Task: estimate the r²SCAN result for orthorhombic YGa (Cmcm).
Answer: elastic constant C44 47.7 GPa, elastic constant C55 74.5 GPa and elastic constant C66 45.8 GPa

Q: What does r²SCAN give for Cu4AuZn5 (P4/mmm)?
A: The density of states at the Fermi level is 0.24 per eV per atom.

Q: What does HSE06+SOC give for rhombohedral tin triphosphide (R-3m)?
A: The number density of carriers of each sign without doping at room temperature is 2.7e+21 cm⁻³, the number density of carriers of each sign without doping at 600 K is 2.7e+21 cm⁻³ and the number density of carriers of each sign without doping at 900 K is 2.7e+21 cm⁻³.

Q: What does r²SCAN give for Cr4RhPd (F-43m)?
A: The imaginary part of the interband dielectric function at 0.5 eV is 109, the imaginary part of the interband dielectric function at 0.75 eV is 56, the imaginary part of the interband dielectric function at 1 eV is 39, the imaginary part of the interband dielectric function at 1.25 eV is 33, the imaginary part of the interband dielectric function at 1.5 eV is 32 and the imaginary part of the interband dielectric function at 2 eV is 29.

Q: What does r²SCAN's bands fitted to HSE06's (with spin-orbit coupling) give for Th3P4 (I-43d) (temperature: 600, bands: hse06, carriers: electrons, doping: 19)?
A: The HSE06+SOC band gap of the bands used is 0.51 eV.

Q: What does PBEsol give for rhombohedral In2Al5As4P3 (R3m) (remark: doubtful)?
A: The mean electronic dielectric constant ε∞ is 9.848 and the directionally averaged long-wavelength refractive index is 3.138.

Q: What does HSE06 give for the monoclinic CuBSeS(010) surface (Cc) (top layer Se, then Cu, from the bulk band edges)?
A: The surface electron affinity χ is 3.2 eV.

Task: estimate the r²SCAN result for orthorhombic CeDyS3 (Pnma).
Answer: elastic constant C44 43.8 GPa, elastic constant C55 41.9 GPa and elastic constant C66 50.4 GPa

Q: What does r²SCAN+rVV10 with HSE06 band edges give for a film of Fm-3m strontium fluoride (110) on P-4m2 AlInP2 (100) [zincblende (110)], fit 3?
A: The barrier height for holes going from SrF2 to AlInP2 is -4.28 eV and the barrier height for electrons going from AlInP2 to SrF2 is 2.61 eV.

Q: What does r²SCAN give for Y2ScAg (Imm2)?
A: The electric field gradient Vzz at Sc is 3.54 ×10²¹ V/m², the quadrupole asymmetry parameter for scandium is 0.02, the magnitude of the Sc quadrupole coupling constant is 18.8 MHz, the maximum scandium nuclear quadrupole resonance (NQR) frequency is 4.04 MHz, the electric field gradient Vzz at Ag is -4.87 ×10²¹ V/m² and the quadrupole asymmetry parameter for silver is 0.16.

Task: estimate the PBEsol result for orthorhombic TaTiMn4B2 (Amm2) (+1.6% strain applied along the [100] axis).
Answer: first-shell B bond distance (max.) 2.501 Å and average strain perpendicular to the loading direction -0.389 %

Q: What does HSE06 give for the Br 3d5/2 core level of Ag3SbBr2F6 (C2/m)?
A: The EB referred to the valence-band maximum (VBM) is 67.01 eV.

Task: estimate the r²SCAN result for orthorhombic EuCuScSeS2 (Cmcm).
Answer: saturation magnetisation μ_0M_s 0.65 T

Task: estimate the r²SCAN result for tetragonal YTi2Ga2 (I4/mmm).
Answer: shear modulus G 44.7 GPa, E 116 GPa, Poisson ratio 0.29, crystallographic density Dx 5.47 g/cm^3, B 91.5 GPa and universal anisotropic index 3.3

Task: estimate the PET-OMat-S (machine-learned potential) result for monoclinic CsBr2 (C2/m).
Answer: lowest optical-branch frequency at the BZ center (negative for an imaginary mode) 14.00 cm-1

Q: What does r²SCAN+U give for BaCo2V2O8 (I41/acd)?
A: The Néel point is 11 K, the TMF is 52 K, the Weiss temperature θW is -40 K, the width of the magnon spectrum is 9.5 meV, the maximum magnon velocity v_max is 2.8 km s⁻¹ and the magnon velocity (minimum) is 0.72 km s⁻¹.